Calculated properties

We ran r²SCAN on BeP2S6 [Fdd2] and found that its D_calc is 2.30 g/cm^3, its formation energy with respect to competing phases is 15 meV atom⁻¹ and its atomization energy per atom is 3.57 eV atom⁻¹.
We ran HSE06 on Rb2ZrAs2 [Ibam] and found that its calculated minimum direct band gap is 1.20 eV and its calculated E_gap with SO coupling is 1.19 eV.
We ran r2SCAN with spin–orbit coupling on CoSr2AsN [P4/mmm] and found that its Co orbital moment for magnetization along the c axis is 0.064 Bohr magnetons, its As orbital moment for magnetization along the c axis is 0.003 Bohr magnetons and its Co orbital magnetic moment (spin quantization axis along a) is 0.067 Bohr magnetons.
We ran r²SCAN on AlSb7O19 [C2] (temperature: 300) and found that its r2SCAN BTE 4ph share of heat-carrying phonon scattering at T = 300 K is 2.7 % and its thermal-conductivity-weighted median phonon mean free path at 300 K from r2SCAN BTE calculations is 44.6 nm.
When PdSiTe4 [Cmc21] is calculated with r2SCAN+rVV10, the ε″ (interband, 0.5 eV) is 23, the ε″ (interband, 0.75 eV) is 31, the ε″ (interband, 1 eV) is 30, the ε″ (interband, 1.25 eV) is 31, the ε″ (interband, 1.5 eV) is 26 and the ε″ (interband, 2 eV) is 28.
When PdMg5 [Pmma] is calculated with r²SCAN, the DOS at the Fermi level is 0.37 per eV per atom.
When ordered In0.25Ga0.625Al0.125P [P3m1] is calculated with HISS+SOC, the calculated bandgap is 1.84 eV.
When K on Ba's site in BaAl2O(BO3)2 [R32] is calculated with r2SCAN with HSE06 band edges (remark: further charges may be stable), the E(0/−) - E_VBM is 1.52 eV and the E_CBM - E(0/−) is 4.86 eV.
When BaRhAsO6 [P312] is calculated with r²SCAN, the average QTAIM atomic volume of Ba is 25.7 Å³, the average QTAIM atomic volume of Rh is 10.5 Å³, the average QTAIM atomic volume of As is 6.0 Å³ and the average QTAIM atomic volume of O is 14.3 Å³.
We ran LDA on In2GeF4 [I4/mmm] and found that its ΔH_f is -1.92 eV atom⁻¹.
When BiSnAu4La2 [P-3m1] is calculated with r²SCAN, the principal EFG component V_zz at the Bi site is -42.4 ×10²¹ V/m², the asymmetry parameter of the electric field gradient at Bi is 0.00, the Bi quadrupolar coupling constant C_Q (absolute value) is 433 MHz and the highest NQR transition frequency for Bi is 72.1 MHz.
We ran HSE06 with spin–orbit coupling on positive charge carriers (holes) in open-framework Si (Si24) and found that its Seebeck coefficient (1e+18 cm⁻³ doping, 900 K) is 517 uV/K, its Seebeck coefficient (1e+19 cm⁻³ doping, 900 K) is 340 uV/K and its Seebeck coefficient (1e+20 cm⁻³ doping, 900 K) is 156 uV/K.
We ran r2SCAN+rVV10 on NbAlBr8 [Cmcm] and found that its principal EFG component V_zz at the Al site is 1.84 ×10²¹ V/m², its asymmetry parameter of the electric field gradient at Al is 0.91, its Al quadrupolar coupling constant C_Q (absolute value) is 6.51 MHz, its highest NQR transition frequency for Al is 1.75 MHz, its principal EFG component V_zz at the Nb site is -8.60 ×10²¹ V/m² and its asymmetry parameter of the electric field gradient at Nb is 0.49.
We ran r²SCAN on MgRhPt2B [P4/mmm] and found that its principal EFG component V_zz at the B site is -0.10 ×10²¹ V/m², its asymmetry parameter of the electric field gradient at B is 0.00, its B quadrupolar coupling constant C_Q (absolute value) is 0.093 MHz and its highest NQR transition frequency for B is 0.047 MHz.
We ran r2SCAN+rVV10 on SnLa2Se4 [C2/m] and found that its electron DOS effective mass is 1.3 m0, its conduction-band effective DOS at 300 K is 3.8e+19 cm^-3, its energy difference between the first and second conduction bands is 0.53 eV, its effective mass of holes is 0.72 m0, its valence-band density-of-states effective mass is 1.3 m0 and its effective density of states in the valence band at 300 K is 3.6e+19 cm^-3.
We ran LDA on Zn3MgCd2O6 [P1] and found that its calculated direct band gap is 0.574 eV.
When HfGeSe [P4/nmm] is calculated with r²SCAN, the plasma frequency is 2.7 eV, the rms electron speed at E_F is 0.72 ×10⁶ m/s, the electronic density of states N(E_F) for both spin directions is 0.10 per eV per atom, the electron–phonon coupling constant λ is 0.11, the transport electron-phonon coupling constant is 0.13 and the phonon energy ħω where cumulative λ_tr(ω) reaches λ_tr/2 is 20 meV.
When the β-Al0.5Ga1.5O3/β-Al1.5In0.5O3 interface, strained to β-Ga2O3 (010) is calculated with a dielectric-dependent hybrid with spin–orbit coupling, the CBO (second layer − the first layer) is 0.335 eV, the calculated bandgap of the first layer is 5.44 eV and the calculated bandgap of the second layer is 6.08 eV.
We ran r²SCAN on Sr3Pd8In [R3m] (remark: metallic, and in good metals electrons carry most of the heat) and found that its B/G is 3.44, its speed of longitudinal sound waves is 3.91 km/s, its shear-wave speed c_s is 1.79 km/s, its average speed of sound is 2.02 km/s, its Θ_D is 223 K and its κ_L,min is 0.58 W/m·K.
When ZrIrGa4 [Cmcm] is calculated with r²SCAN, the average interband contribution to Im(ε) in the 800–2500 nm range is 41.
When Au4MgCa2Ba [R-3m] is calculated with r²SCAN, the ΔH_f is -0.71 eV atom⁻¹.
When NiPtCu [Imm2] is calculated with r²SCAN, the magnetic moment on the nickel atom is 0.94 Bohr magnetons, the magnetic moment on the platinum atom is 0.23 Bohr magnetons and the magnetic moment on the copper atom is 0.04 Bohr magnetons.
We ran r²SCAN on PaSc2NaS6 [R3] and found that its cell volume per atom is 23.2 Å^3/atom.
We ran rSCAN on Mg4Te3O [P-43m] and found that its calculated bandgap is 0.61 eV.
We ran HSE06 on a (001) slab of ordered BaTe0.5Se2.5 [Cm] (terminated by 2 Se over Ba, from the bulk band edges) and found that its E_vac − E_VBM is 4.78 eV.
When Sn2Hf2Sc2N [I4/mmm] is calculated with r²SCAN, the cell volume per atom is 20.4 Å^3/atom.
We ran r²SCAN on AlCu2Ba [Pmmn] and found that its cell volume per atom is 23.1 Å^3/atom.
We ran r²SCAN on Pd2NiCoAs2 [Ibam] and found that its Ni quadrupolar coupling constant C_Q (absolute value) is 3.03 MHz, its highest NQR transition frequency for Ni is 1.57 MHz, its principal EFG component V_zz at the As site is -6.32 ×10²¹ V/m², its asymmetry parameter of the electric field gradient at As is 0.33, its As quadrupolar coupling constant C_Q (absolute value) is 47.5 MHz and its highest NQR transition frequency for As is 24.2 MHz.
When P2Si2O9 in contact with 4H-SiC is calculated with r2SCAN with hybrid band edges (remark: a learned potential made the glass), the VBO (semiconductor − the insulator) is 1.919 eV.
We ran HSE06 on ZnCuSe2 [Pmn21] and found that its calculated bandgap is 0.00 eV.
When ThGd2CaAs4 [C2/c] (temperature: 300) is calculated with Boltzmann equation in PET-OMat, on a structure that the potential relaxed and DFT didn't, the 4ph share of the total scattering rate of heat-carrying phonons at 300 K (phonon BTE with an ML potential) is 6.2 %, the phonon mean free path at which the normalized cumulative κ_L reaches 0.5 (BTE with an MLFF, T = 300 K) is 60.7 nm, the MLIP lattice thermal conductivity in the a direction at 300 K from the phonon BTE is 5.17 W/m·K, the BTE-calculated LTC along the b axis at 300 K using a machine-learning force field (MLFF) is 5.20 W/m·K and the κ_L along c at 300 K (MLIP-BTE) is 6.60 W/m·K.
We ran r2SCAN with HSE06 band edges on the Cr interstitial in C [Fd-3m] (growth conditions giving the lowest defect formation energy) and found that its E_f(q = +2, E_F = E_VBM) is 13.48 eV, its E_f(q = +1, E_F = E_VBM) is 14.09 eV, its E_f(q = 0, E_F = E_VBM) is 15.42 eV, its E_f(q = -1, E_F = E_VBM) is 19.22 eV and its E_f(q = -2, E_F = E_VBM) is 24.47 eV.